Calculated properties

Calculations on AgNb₂S₄ in P3m1 with r2SCAN+rVV10 yield a spin polarisation at Fermi level of -10 %.
Calculations on Ba4PuRu3O12 in R-3m with r2SCAN+U yield a spin polarisation at Fermi level of 100 %.
Calculations on Sr₂Co₂O₅ in Pm with r2SCAN+U yield a spin polarisation at Fermi level of 75 %.
With DFT-r2SCAN, we obtain for V2Se3 in P21/m a spin polarisation at Fermi level of -26 %.
Calculations on Li2CuRhO4 in P2/m with r2SCAN+U yield a spin polarisation at Fermi level of 100 %.
Calculations on Y5Ru in C2/m with DFT-r2SCAN yield a spin polarisation at Fermi level of -3 %.